First-principles data

compound & symmetry & case & method & result \\
\hline
beta-MoSi2 & P6222 & +0.8% biaxial strain in the (10-10) plane & DFT-HSE06 & calculated Eg^dir 1.133 eV; E_strained − E_unstrained 2.732 meV per atom; avg. in-plane stress (+ = tension) 4.280 GPa \\
MgYZr2C & P4/mmm, tetragonal & - & AM05 & density of states N(E) averaged over approximately EF ± 0.2 eV 0.737 states/eV per atom \\